Calculated properties

When Sc₃CuS (space group #63) is calculated with r²SCAN, the energy above hull is 33 meV/atom, the cohesive energy is 4.73 eV/atom, the states at Fermi level is 0.57 per eV per atom, the unenhanced Sommerfeld coefficient is 6.70 mJ/(mol K²) and the density is 3.94 g/cm³.